Calculated properties

Task: estimate the r2SCAN+U result for LiTl2MoF6 (lithium thallium molybdenum fluoride) in Fm-3m.
Answer: average Bader charge of Li 0.93 e, average Bader charge of Tl 0.88 e, average Bader charge of Mo 2.14 e and average Bader charge of F -0.81 e